lithium cobalt oxide in Cccm; r2SCAN+U; unit-cell volume (32 atoms) 259.8 Å³; volume per atom 8.120 Å³
ilmenite magnesium metastannate; LDA; unit-cell volume (hexagonal axes) 331.5 Å³; number of atoms in the cell 30
Ti2Te in C2/m; r²SCAN; unit-cell volume (24 atoms) 496.6 Å³
GdRh2 in Fd-3m; r2SCAN0; unit-cell volume 419.8 Å³; number of formula units Z 8